DFT results

1. cubic ordered W₀.₅Mo₀.₅ (space group Fd3̄m), (110) surface, slab: large: RPBE adsorption energy of CO by RPBE -1.65 eV
2. hexagonal intermetallic Ru₃Ir (space group P6₃/mmc), (0001) surface, slab: large: RPBE adsorption energy of CO by RPBE -1.80 eV